{"compound": "BeW6O12", "space_group": "R3", "method": "r2SCAN", "cell volume (hexagonal axes, 57 atoms) [Å³]": 694.8}
{"compound": "PdPtGeSi", "space_group": "Pm", "method": "PBE", "cell volume (8 atoms) [Å³]": 128.0}
{"compound": "Sc2InGaS6", "space_group": "Cm", "method": "PET-OMat-S (machine-learned potential)", "cell volume [Å³]": 448.7, "number of atoms in the cell": 20}
{"compound": "Y2ZrC3", "space_group": "P-3m1", "method": "r2SCAN", "cell volume [Å³]": 91.13, "number of atoms in the cell": 6}
{"compound": "AgGa2PSe2", "space_group": "I-4m2", "method": "PBEsol", "cell volume [Å³]": 274.0, "number of atoms in the cell": 12}
{"compound": "NbSnS4", "space_group": "P2/m", "method": "r2SCAN+D3(BJ)-ATM", "cell volume [Å³]": 132.3, "number of atoms in the cell": 6}
{"compound": "Rb4GaTaF12", "space_group": "P-3m1", "method": "PBEsol", "cell volume [Å³]": 318.2, "number of atoms in the cell": 18}
{"compound": "Cu3Sn", "space_group": "Pm-3m", "method": "PET-OMat-S (machine-learned potential)", "cell volume (Z = 1) [Å³]": 58.11, "volume per atom [Å³]": 14.53}
{"compound": "NiRhP", "space_group": "Pnma", "method": "r2SCAN", "cell volume (12 atoms) [Å³]": 141.5, "volume per atom [Å³]": 11.79}
{"compound": "HgZn5S4Te2", "space_group": "Cm", "method": "r2SCAN", "cell volume [Å³]": 562.2, "number of atoms in the cell": 24, "volume per atom [Å³]": 23.42}
{"compound": "NbNiPd", "space_group": "Cmcm", "method": "r2SCAN", "cell volume (Z = 4) [Å³]": 169.8}
{"compound": "W4C3", "space_group": "R-3m", "method": "HSE06", "cell volume (hexagonal axes, 21 atoms) [Å³]": 235.4}
{"compound": "Sr2Au2GeSi", "space_group": "P4mm", "method": "PBEsol", "cell volume (6 atoms) [Å³]": 143.5, "volume per atom [Å³]": 23.91}
{"compound": "antifluorite Mg2Sn", "space_group": "Fm-3m", "method": "AM05", "cell volume [Å³]": 310.5, "number of formula units Z": 4}
{"compound": "L12 ScAl3", "method": "PBEsol", "cell volume [Å³]": 67.47, "number of formula units Z": 1, "volume per atom [Å³]": 16.87}
{"compound": "wurtzite BP", "method": "MACE-MPA-0+D3(BJ) (machine-learned potential)", "cell volume (4 atoms) [Å³]": 45.73}